r²SCAN predicts that tetragonal LaGdV₂O₈ in I4̄m2 has a magnitude of CQ(Gd) of 40.7 MHz and a highest pure quadrupole resonance frequency of gadolinium of 20.4 MHz.
r²SCAN gives monoclinic Ba₄Ga₂Al₃ in C2/m a nearest-neighbour bond length d(Ga–Al) of 2.67 Å, a nearest-neighbour Al–Al distance of 2.72 Å and a nearest-neighbour bond length d(Ba–Ga) of 3.43 Å.
r2SCAN+rVV10 gives the Na (110)/KMgF₃ (110) (cubic perovskite structure) interface (remark: this method failed a lab check: a work of adhesion's change between two substrates) a work of separation of 0.39 J/m², a Wad (capped at 2γ_metal) of 0.39 J/m² and an angle of contact of 60 deg.
r²SCAN predicts that monoclinic HfZrTiPd₄As₄ in Pm has a plasma frequency ωp of 1.01 eV, a Fermi-surface rms average of vF of 2.31 ×10⁵ m/s, a λ × ρ0 of 121 ×10⁻¹⁶ Ω m², a lowest plasma frequency ωp of 0.79 eV, a ħω_p (max) of 1.12 eV and a product of bulk resistivity and mean free path (ρ0λ) along the optimal axis of 87.1 ×10⁻¹⁶ Ω m².
r²SCAN predicts that rhombohedral Li₂PtGa₂ in R3̄m has a main component Vzz of the EFG tensor at Li of -0.08 ×10²¹ V/m², a (Vxx − Vyy)/Vzz at the Li site of 0.00, a magnitude of CQ(Li) of 0.074 MHz, a highest pure quadrupole resonance frequency of lithium of 0.037 MHz, a main component Vzz of the EFG tensor at Ga of 6.21 ×10²¹ V/m² and a (Vxx − Vyy)/Vzz at the Ga site of 0.00.
r²SCAN predicts that monoclinic CaNb₂O₃(PO₄)₂ in C2/c has a total (electronic + ionic) dielectric constant of 21.5.
r2SCAN+rVV10 predicts that Fm3̄m ZrN (100) on top of Fm3̄m LiF (100) (remark: this method failed a lab check: work of separation) has a work of separation of 0.422 J/m².
GGA-PBEsol predicts that tetragonal CuAg₃Zn₄ in P4/mmm has a bulk modulus B0 of 119 GPa.
GGA-PBEsol predicts that MoNiGa in P-62m has a lowest Γ-point phonon frequency excluding acoustic modes (imaginary reported as negative) of 75.76 cm^-1.
r2SCAN with spin–orbit coupling predicts that orthorhombic NiSiTe in Pca2₁ (remark: The undoped crystal's own electrons and holes change the coefficient by 10 μV/K or more up to 10²¹ per cm³ at 300 K, up to 10²¹ at 600 K and up to 10²¹ at 900 K, and the second set's often at heavier doping and lower temperature too. Those values hang on the overlap, and on giving electrons and holes the same relaxation time. r2SCAN can close a real gap. HSE06 gives these bands no gap) has an undoped thermopower S at 300 K with relaxation time inversely proportional to the DOS of -4 uV/K, an undoped thermopower S at 600 K with relaxation time inversely proportional to the DOS of -7 uV/K and an undoped thermopower S at 900 K with relaxation time inversely proportional to the DOS of -5 uV/K.
r²SCAN predicts that rhombohedral La₈O₅N₃ in R3̄m has a main component Vzz of the EFG tensor at N of -0.20 ×10²¹ V/m², a (Vxx − Vyy)/Vzz at the N site of 0.35, a magnitude of CQ(N) of 0.099 MHz and a highest pure quadrupole resonance frequency of nitrogen of 0.083 MHz.
HSE06 with spin–orbit coupling gives chalcopyrite InAlAs2 in I-42d a σaa/τ at zero doping and T = 900 K of 0.00023 ×10¹⁸ per Ω m s and a c-axis electrical conductivity per relaxation time σ/τ of the undoped material at 900 K of 0.00023 ×10¹⁸ per Ω m s.